CdTaNi2 (space group P4/mmm) | HSE | conventional cell volume (4 atoms) 59.73 Å³
Al2AsPSe8 (space group C2, monoclinic) | SevenNet-0+D3(BJ) (machine-learned potential) | volume of the conventional unit cell (Z = 2) 596.8 Å³
Mg5Pt (space group Pmma, orthorhombic) | r²SCAN | cell volume (Z = 2) 257.2 Å³
Y2OsNiGe4 (space group Pm) | GGA-PBEsol | volume of the conventional unit cell (8 atoms) 145.5 Å³
rutile FeF2 (space group P42/mnm) | r²SCAN+rVV10 | unit cell volume 71.22 Å³ | number of atoms in the cell 6
AlHfTa (space group Ima2, orthorhombic) | HSE | unit cell volume 222.6 Å³ | number of atoms in the cell 12
Ba2GaO6Sb (space group Fm-3m, cubic) | r²SCAN | volume of the unit cell (40 atoms) 523.6 Å³
AcCuO6Se (space group P312, trigonal) | HSE | unit-cell volume 115.8 Å³ | number of atoms in the cell 9
cubic FeSbV | GGA-PBEsol | cell volume 187.4 Å³ | number of formula units Z 4 | volume per atom 15.61 Å³
Al2LaO6Y (space group I-42m, tetragonal) | GGA-PBEsol | unit cell volume (Z = 2) 208.9 Å³
In2SSe (space group Pmn2_1, orthorhombic) | MACE-MPA-0 (machine-learned potential) | cell volume V 215.7 Å³ | number of formula units Z 2
NiRu2Si6 (space group Immm, orthorhombic) | GGA-PBE | conventional cell volume 258.6 Å³ | number of formula units Z 2
GaMoO6Zr (space group P4_2nm, tetragonal) | r²SCAN+U | volume of the unit cell 203.8 Å³ | number of formula units Z 2 | volume per atom 11.32 Å³
Ba3Mn2MoO9 (space group R3m, rhombohedral) | r²SCAN+U | conventional cell volume (hexagonal axes) 644.4 Å³ | number of formula units Z 3
SrPtIn (space group Pnma) | r²SCAN | unit cell volume (12 atoms) 293.9 Å³ | volume per atom 24.49 Å³
C14H4Se12 (space group P-1) | r²SCAN+D3(BJ) | unit cell volume 516.4 Å³ | number of atoms in the cell 30
C2Nb3P2Zr (space group P3m1, trigonal) | r²SCAN | unit cell volume (Z = 1) 112.9 Å³ | volume per atom 14.12 Å³
I2P2Sb2Sn (space group R3m, rhombohedral) | DFT-LDA | unit cell volume (hexagonal axes) 558.1 Å³ | number of atoms in the cell 21
InNZr2 (space group R-3m, rhombohedral) | MACE-MPA-0 (machine-learned potential) | volume of the conventional unit cell (hexagonal axes) 211.2 Å³ | number of formula units Z 3
MnN3Np2 (space group Immm, orthorhombic) | r²SCAN | conventional cell volume (12 atoms) 157.0 Å³ | volume per atom 13.08 Å³
NiAgTe (space group F-43m) | PET-OMat-S (machine-learned potential) | unit cell volume (Z = 4) 232.3 Å³
InLa2Si (space group P4/mmm, tetragonal) | WC | cell volume 108.1 Å³ | number of atoms in the cell 4 | volume per atom 27.03 Å³
ScBiAl2O6 (space group P4/mmm) | MACE-MPA-0 (machine-learned potential) | cell volume (10 atoms) 103.7 Å³ | volume per atom 10.37 Å³
gamma-molybdenum monocarbide | PET-MAD-S 1.6 (machine-learned potential) | volume of the conventional unit cell (2 atoms) 20.77 Å³ | volume per atom 10.38 Å³
GeSiO4 (space group Cmmm) | MACE-MPA-0 (machine-learned potential) | cell volume (12 atoms) 106.4 Å³
CuGaSr (space group P6_3/mmc, hexagonal) | r²SCAN | cell volume V (Z = 2) 142.5 Å³
Y3InN4 (space group Pm-3m) | GGA-PBEsol | unit-cell volume 111.7 Å³ | number of formula units Z 1 | volume per atom 13.97 Å³
AlF7Te (space group C2/m, monoclinic) | r²SCAN+rVV10 | conventional cell volume 556.6 Å³ | number of formula units Z 4
D022 niobium trialuminide | PET-OMAD-S (machine-learned potential) | unit cell volume (Z = 2) 125.2 Å³
GeSi3 (space group Imm2, orthorhombic) | GGA-PBE | unit cell volume 340.1 Å³ | number of formula units Z 4 | volume per atom 21.25 Å³
Au3F2H4Li3 (space group Cm, monoclinic) | vdW-DF2 | cell volume (24 atoms) 315.3 Å³ | volume per atom 13.14 Å³
Ta2Ti2Cu3 (space group P3m1) | DFT-LDA | volume of the conventional unit cell (7 atoms) 97.94 Å³